Simulation summary

1. rhombohedral GeHfMg2O6 (space group R3, #146): DFT (PBE) unit cell volume (hexagonal axes, 30 atoms) 323.4 Å³, volume per atom 10.78 Å³
2. Cu2FeTiSe4 (space group I-42m): DFT (r2SCAN) unit cell volume 351.0 Å³, number of formula units Z 2, volume per atom 21.94 Å³
3. monoclinic CdCu2O4Sn (space group C2/m, #12): PBE+U+D3(BJ) unit cell volume 230.4 Å³, number of formula units Z 2
4. rhombohedral CoLa2Sn (space group R3m, #160): hybrid DFT (HSE06) unit cell volume (hexagonal axes) 325.9 Å³, number of formula units Z 3
5. rhombohedral Hf4N8NbSc3 (space group R-3m, #166): DFT (r2SCAN) unit cell volume (hexagonal axes) 545.8 Å³, number of formula units Z 3
6. monoclinic CuPdRh6 (space group C2, #5): DFT (r2SCAN) unit cell volume (Z = 6) 654.2 Å³
7. trigonal Au2CsRb (space group P-3m1, #164): DFT (PBE) unit cell volume 192.4 Å³, number of formula units Z 1
8. monoclinic C2H6Hg (space group P21/c, #14): r2SCAN+D3(BJ) unit cell volume (18 atoms) 191.3 Å³
9. tetragonal Fe2GaInNi12 (space group I4/mmm, #139): PET-OMat-S (machine-learned potential) unit cell volume (32 atoms) 371.2 Å³
10. orthorhombic Ag3Mo4 (space group Fmmm, #69): DFT (r2SCAN) unit cell volume 452.5 Å³, number of formula units Z 4
11. tetragonal O2Sc2Se (space group I4/mmm, #139): rSCAN unit cell volume 147.7 Å³, number of atoms in the cell 10
12. tetragonal MgNbTi2 (space group P4/mmm, #123): r2SCAN+SOC unit cell volume 74.36 Å³, number of atoms in the cell 4